| Compound | Symmetry | Case | Method | Remark | Result |
|---|---|---|---|---|---|
| AgAu2Ba8Pd | #10 | - | r2SCAN meta-GGA | - | volume per atom 48.8 Å³ per atom |
| CuHO5STl | #11 | neutral missing O atom (site 1 of 4), 36 atoms/cell | r2SCAN meta-GGA | - | computed largest energy gap near the Fermi level 2.101 eV |
| CSe4Y5 | #139 | - | r2SCAN meta-GGA | - | electric field gradient Vzz at C -2.46 ×10²¹ V/m²; (Vxx − Vyy)/Vzz at the C site 0.00 |
| CGeV3 | #63 | neutral missing C atom, under carbon-rich conditions | r2SCAN meta-GGA | - | formation energy of the unrelaxed defect 2.29 eV; Δμ_tot 0.0 μ_B |
| LaAsO | P21/m | - | r2SCAN meta-GGA | - | C46 1.7 GPa |
| Bi3Nb2O11SrTeY (001) | #4 | - | r2SCAN meta-GGA | - | surface IP 6.07 eV |
| ZrAuAl | F-43m | - | r2SCAN+D3(BJ)-ATM | - | volume per atom 20.6 Å³ per atom |
| Mo3W2 | #139 | - | r2SCAN meta-GGA | - | ρ × λ (worst axis) 8.03 ×10⁻¹⁶ Ω m² |
| I4/mmm Ca4P2O(001) on Pm-3m BaSnO3(100) | - | - | r2SCAN+rVV10 with HSE06 band edges | - | VBO (film relative to the substrate) 2.88 eV; CBO (film relative to the substrate) 2.33 eV |
| Se4SiSn | #112 | - | r2SCAN+rVV10 | - | minimum silicon–selenium bond distance d_min 2.28 angstrom; minimum tin–selenium bond distance d_min 2.56 angstrom |
| CuHf4Zn3 | #123 | - | r2SCAN meta-GGA | - | electronic DOS in a window of about ±0.2 eV centered on the Fermi energy 0.757 states/eV per atom |
| AlInTe4Zn | #82 | 600 K | r2SCAN+rVV10 | - | a-axis phonon thermal conductivity κph 2.1 W/(m K); lattice thermal conductivity κl in the b direction 2.1 W/(m K); lattice thermal conductivity κl in the c direction 2.4 W/(m K) |
| Mo12S26Se24W13 | #174 | - | HSE06+D3 | - | computed direct band gap 1.55 eV; computed energy gap including spin-orbit interaction 1.44 eV; D_calc 7.48 g/cm3; decomposition energy (negative if stable) 25 meV atom⁻¹ |
| As2Mg2Sr | #164 | C-for-As substitution | r2SCAN+rVV10 with HSE06 band edges | further charges may be stable | transition level ε(0/1-) measured from the VBM 0.51 eV; transition level ε(0/1-) measured down from the CBM 1.44 eV |
| In2MgO6Zn2 | #160 | - | r2SCAN meta-GGA | - | effective mass of electrons 0.23 m₀ |
| Cl6KPbPu | #102 | - | r2SCAN+U | - | hull distance 48 meV atom⁻¹; D_calc 3.83 g/cm3 |